Calculated properties

MnRh2Ge4 (P4/mmm) by DFT-PBEsol => unit cell volume 102.4 Å³, number of formula units Z 1
monoclinic bismuth iron oxide (Bi₁₄Fe₁₂O₃₉) (C2, No. 5) by r2SCAN+rVV10 => conventional cell volume (130 atoms) 1858 Å³
tetragonal TaIn₃ intermetallic (I4/mmm, No. 139) by DFT-r2SCAN => unit-cell volume (8 atoms) 165.4 Å³
tetragonal Cs₂PtCl₅F (I4mm, No. 107) by DFT-PBEsol => unit cell volume (Z = 2) 514.1 Å³